DFT (PBEsol) run on InGaAl₄N₆ (Cm) finished: volume of the unit cell = 273.3 Å³, number of formula units Z = 2
DFT-LDA run on ZrPtSi₂ (Pmn2₁) finished: volume of the unit cell (8 atoms) = 122.2 Å³
MACE-MPA-0 (machine-learned potential) run on Li₂BiNbO₆ (R3) finished: volume of the unit cell (hexagonal axes, Z = 3) = 350.1 Å³
MACE-MPA-0 (machine-learned potential) run on SrPbHfNbO6 (P4/nmm) finished: volume of the unit cell (Z = 2) = 280.9 Å³
vdW-DF2 run on HfTi₇Si₈ (Pmmm) finished: volume of the unit cell = 257.2 Å³, number of formula units Z = 1, volume per atom = 16.08 Å³
r2SCAN meta-GGA run on Na3LiGa4C4 (P-6m2) finished: volume of the unit cell = 176.0 Å³, number of atoms in the cell = 12
r2SCAN+rVV10 run on Cs2GeCl4 (Pnma) finished: volume of the unit cell (28 atoms) = 927.4 Å³
PET-OMat-S (machine-learned potential) run on InGa2N2Sb (Imm2) finished: volume of the unit cell (Z = 2) = 213.2 Å³
r2SCAN meta-GGA run on Zr2PdPt3Al2 (P3m1) finished: volume of the unit cell = 137.1 Å³, number of atoms in the cell = 8
DFT-LDA run on YFe2Al10 (Cmcm) finished: volume of the unit cell (Z = 4) = 771.7 Å³
SevenNet-l3i5 (machine-learned potential) run on InTaO₄ (Cmc2₁) finished: volume of the unit cell (24 atoms) = 329.7 Å³, volume per atom = 13.74 Å³
r2SCAN meta-GGA run on Ti4HgCdZn2B7 (P-3m1) finished: volume of the unit cell = 350.7 Å³, number of atoms in the cell = 30